{"compound": "ZrVP", "space_group": "Pnma", "method": "GGA-PBEsol", "unit-cell volume (12 atoms) [Å³]": 178.7}